As measured, In2S (phase not stated) has a density of 5.87 g/cm³. When rhombohedral indium sulfide (In2S) (space group R-3m) is calculated with r2SCAN+rVV10, the energy above hull is 84 meV/atom, the cohesive energy is 3.18 eV/atom, the states at Fermi level is 0.29 per eV per atom, the unenhanced Sommerfeld coefficient is 2.04 mJ/(mol K²) and the density is 5.89 g/cm³.
We ran r2SCAN on tetragonal intermetallic Mg4PtSn3 (space group P4/mmm) and found that its energy above hull is 137 meV/atom, its cohesive energy is 3.07 eV/atom, its states at Fermi level is 0.38 per eV per atom, its unenhanced Sommerfeld coefficient is 7.20 mJ/(mol K²), its density is 6.31 g/cm³ and its formation energy with spin-orbit coupling is -0.272 eV/atom.
When orthorhombic magnesium titanium oxide (Mg3Ti2O7) (space group Cmc21) is calculated with r2SCAN, the isochoric heat capacity (50 K) is 17 J/(mol K), the isochoric heat capacity (100 K) is 71 J/(mol K), the isochoric heat capacity (200 K) is 169 J/(mol K), the isochoric heat capacity (298 K) is 222 J/(mol K), the isochoric heat capacity (600 K) is 276 J/(mol K) and the isochoric heat capacity (1000 K) is 290 J/(mol K).
When MoSi2C3 (space group Cmc21) is calculated with PBEsol+DMFT, the electronic heat capacity coefficient γ is 7.782 mJ/(mol K²).
We ran PBEsol+DMFT on cubic intermetallic TaRuCoAl (space group F-43m) and found that its electronic heat capacity coefficient γ is 16.396 mJ/(mol K²).
We ran r2SCAN on orthorhombic yttrium chromium silicide (YCr6Si6) (space group Amm2) and found that its energy above hull is 110 meV/atom, its cohesive energy is 4.33 eV/atom, its states at Fermi level is 0.42 per eV per atom, its unenhanced Sommerfeld coefficient is 12.9 mJ/(mol K²) and its density is 5.15 g/cm³.
When BaSr3Ni (space group I4mm) is calculated with r2SCAN+rVV10, the energy above hull is 55 meV/atom, the cohesive energy is 2.56 eV/atom, the states at Fermi level is 0.65 per eV per atom, the unenhanced Sommerfeld coefficient is 7.65 mJ/(mol K²) and the density is 3.38 g/cm³.
We ran r2SCAN on monoclinic intermetallic Rh8Pt2Al (space group C2/m) and found that its energy above hull is 40 meV/atom, its cohesive energy is 5.53 eV/atom, its states at Fermi level is 1.14 per eV per atom, its unenhanced Sommerfeld coefficient is 29.6 mJ/(mol K²), its density is 13.4 g/cm³ and its formation energy with spin-orbit coupling is -0.210 eV/atom.
We ran r2SCAN+rVV10 on InAlSe2 (space group I4/mcm) and found that its isochoric heat capacity (50 K) is 40.0 J/(mol K), its isochoric heat capacity (100 K) is 65.2 J/(mol K), its isochoric heat capacity (200 K) is 85.6 J/(mol K), its isochoric heat capacity (298 K) is 92.4 J/(mol K), its isochoric heat capacity (600 K) is 97.6 J/(mol K) and its isochoric heat capacity (1000 K) is 99.2 J/(mol K).
When monoclinic intermetallic Ti3NbPd (space group C2/m) is calculated with r2SCAN, the energy above hull is 68 meV/atom, the cohesive energy is 5.12 eV/atom, the states at Fermi level is 1.13 per eV per atom, the unenhanced Sommerfeld coefficient is 13.35 mJ/(mol K²) and the density is 6.86 g/cm³.
When rhombohedral lanthanum copper oxide (LaCuO3) (space group R-3c) (under uniaxial strain of +2.4% in the [0001] direction, other dimensions fixed) is calculated with PBEsol+DMFT, the electronic heat capacity coefficient γ is 3.595 mJ/(mol K²).
When tetragonal intermetallic Sc5Ni4Ga (space group P4/mmm) is calculated with r2SCAN, the energy above hull is 15 meV/atom, the cohesive energy is 4.66 eV/atom, the states at Fermi level is 0.63 per eV per atom, the unenhanced Sommerfeld coefficient is 14.9 mJ/(mol K²) and the density is 5.43 g/cm³.